Crystal & Space group & Method & Remark & Result \\
\hline
B$_2$S$_3$ & Cc & DFT-r2SCAN & - & C44 78.4 GPa; C55 76.9 GPa; C66 67.5 GPa; C15 -9.3 GPa; C25 -4.0 GPa; C35 -13.4 GPa \\
manganese niobium vanadium selenide MnNbVSe$_4$ & Cm & DFT-r2SCAN & - & C44 50.3 GPa; C55 36.4 GPa; C66 27.9 GPa; C15 -8.3 GPa; C25 8.9 GPa; C35 -2.5 GPa \\
Rb$_2$CdCr$_2$O$_8$·2H$_2$O & P$\bar{1}$ & DFT-r2SCAN & - & C45 -3.9 GPa; C46 0.2 GPa; C56 0.7 GPa \\
As$_2$OS$_2$ & P1 & r2SCAN+rVV10 & - & C45 -2.7 GPa; C46 -2.0 GPa; C56 6.4 GPa \\
DyCo(CN)$_6$·4H$_2$O & Cmcm & r2SCAN+rVV10 & - & C44 25.3 GPa; C55 16.1 GPa; C66 11.5 GPa \\
HfZrSi & Fmmm & DFT-r2SCAN & - & C44 87.8 GPa; C55 125 GPa; C66 122 GPa \\
Zn$_2$GeSiAs$_4$ & I$\bar{4}$ & DFT-r2SCAN & - & C11 116 GPa; C12 50.6 GPa; C13 52.9 GPa; C33 114 GPa; C44 60.0 GPa; C66 58.2 GPa \\
SrCuCrSe3 & P21/m & DFT-r2SCAN & - & C46 -1.0 GPa \\
gadolinium indium oxide Gd$_3$InO$_6$ & Cmc2$_1$ & r2SCAN and HSE06 & - & C44 44.9 GPa; C55 46.1 GPa; C66 42.7 GPa \\
GdTa3O9 & Pnma & DFT-r2SCAN & - & C44 78.7 GPa; C55 109 GPa; C66 97.6 GPa \\
Pd2S3 & Cmcm & r2SCAN+rVV10 & - & C11 106 GPa; C12 22.1 GPa; C13 57.3 GPa; C22 31.6 GPa; C23 11.7 GPa; C33 117 GPa \\
O$_{15}$S$_2$Sb$_6$ & Ccc2 & DFT-r2SCAN & - & C11 61.4 GPa; C12 33.5 GPa; C13 25.7 GPa; C22 63.5 GPa; C23 26.3 GPa; C33 77.0 GPa \\
BaHoFe2O5 & Pmma & r2SCAN+U & - & C11 247 GPa; C12 164 GPa; C13 70.3 GPa; C22 269 GPa; C23 72.8 GPa; C33 201 GPa \\
Rh-Sn compound RhSn$_2$ & I4/mcm & DFT-r2SCAN & - & C11 224 GPa; C12 77.0 GPa; C13 75.0 GPa; C33 204 GPa; C44 39.5 GPa; C66 63.1 GPa \\
cobalt fluoride CoF$_3$ & C2 & r2SCAN+U & - & C46 -7.7 GPa \\
O$_{10}$Sc$_2$Se$_3$ & P2$_1$/c & DFT-r2SCAN & - & C44 26.5 GPa; C55 19.0 GPa; C66 37.0 GPa; C15 1.2 GPa; C25 -0.8 GPa; C35 -2.3 GPa \\
LaMgInSe3 & Cmcm & r2SCAN+rVV10 & elastically unstable & C11 66.7 GPa; C12 20.3 GPa; C13 18.3 GPa; C22 26.9 GPa; C23 13.8 GPa; C33 66.0 GPa \\
Ti4V2Al3C3 & C2/c & DFT-r2SCAN & - & C46 -0.1 GPa \\
La4Bi2AsTe & P2/m & r2SCAN+rVV10 & - & C11 102 GPa; C12 31.2 GPa; C13 45.3 GPa; C22 103 GPa; C23 45.6 GPa; C33 88.4 GPa \\
silver aluminum chromium telluride AgAlCr$_4$Te$_8$ & F$\bar{4}$3m & r2SCAN+rVV10 & - & C11 84.5 GPa; C12 46.7 GPa; C44 29.6 GPa \\
V-Mo compound V$_{13}$Mo$_2$ & P$\bar{1}$ & DFT-r2SCAN & - & C11 253 GPa; C12 116 GPa; C13 127 GPa; C22 254 GPa; C23 134 GPa; C33 234 GPa \\
Sc-Pd-Pt compound Sc$_4$PdPt$_3$ & P4/mmm & DFT-r2SCAN & - & C11 208 GPa; C12 103 GPa; C13 120 GPa; C33 192 GPa; C44 52.0 GPa; C66 33.7 GPa \\
zirconium tin silicide Zr$_5$SnSi$_2$ & I4/mcm & DFT-r2SCAN & - & C11 251 GPa; C12 62.2 GPa; C13 81.9 GPa; C33 165 GPa; C44 68.1 GPa; C66 78.8 GPa \\
Pt4AgZn5 & P4/mmm & DFT-r2SCAN & - & C11 282 GPa; C12 91.6 GPa; C13 139 GPa; C33 190 GPa; C44 70.7 GPa; C66 54.4 GPa \\
SnTaO3 & C2 & DFT-r2SCAN & - & C11 149 GPa; C12 72.5 GPa; C13 5.5 GPa; C22 133 GPa; C23 -8.7 GPa; C33 228 GPa \\
Cu3VTe2S2 & Cmm2 & DFT-r2SCAN & - & C44 20.4 GPa; C55 19.5 GPa; C66 27.7 GPa \\
S$_3$Sb$_4$Se$_3$ & Pmc2$_1$ & r2SCAN+rVV10 & - & C11 91.6 GPa; C12 28.2 GPa; C13 18.3 GPa; C22 47.9 GPa; C23 15.0 GPa; C33 35.7 GPa \\
Ba2MnInSe5 & Cmc21 & r2SCAN+rVV10 & - & C11 68.7 GPa; C12 35.3 GPa; C13 30.8 GPa; C22 44.2 GPa; C23 35.8 GPa; C33 51.9 GPa \\
GeSSe & Pmm2 & r2SCAN+rVV10 & - & C11 154 GPa; C12 -3.9 GPa; C13 8.8 GPa; C22 129 GPa; C23 10.4 GPa; C33 27.1 GPa \\
Cu-Au-Zn compound Cu$_2$AuZn & I$\bar{4}$m2 & DFT-r2SCAN & - & C11 173 GPa; C12 137 GPa; C13 135 GPa; C33 179 GPa; C44 56.8 GPa; C66 64.7 GPa \\
zinc zirconium titanium oxide Zn$_4$ZrTiO$_8$ & C2/m & DFT-r2SCAN & - & C44 48.0 GPa; C55 72.4 GPa; C66 63.3 GPa; C15 -34.6 GPa; C25 18.2 GPa; C35 -31.7 GPa \\
GeO$_8$P$_2$Sn & C2/m & DFT-r2SCAN & - & C44 52.3 GPa; C55 40.9 GPa; C66 65.8 GPa; C15 -25.1 GPa; C25 -21.9 GPa; C35 -21.5 GPa \\